Calculations on Tl3Ho3PaS8 [R-3m] with r2SCAN+rVV10 yield a Pa spin moment magnitude (with SOC, without 4f moments) of 0.85 μB.
With r2SCAN+rVV10, we obtain for Ho6MnBi2 [P-62m] a Ho spin moment magnitude (with SOC, without 4f moments) of 0.33 μB, a Mn spin moment magnitude (with SOC, without 4f moments) of 3.66 μB and a net non-4f spin moment including spin–orbit interaction of 1.06 μB per formula unit.
With r²SCAN, we obtain for DyMnSn2 [Pbam] a Mn spin moment magnitude (with SOC, without 4f moments) of 3.92 μB and a net non-4f spin moment including spin–orbit interaction of 3.75 μB per formula unit.